Crystal, Space group, Case, Theory, Electron effective mass [m_e]
monoclinic AlHgZnKS4, C2, -, EV93, 0.29
BeTe, F-43m, +1.2% uniaxial strain along [110], WC, 0.35
monoclinic Pb2SrCs2Se4, C2/m, -, LDA, 0.30
orthorhombic LiBS3, Pnma, -, r2SCAN, 0.60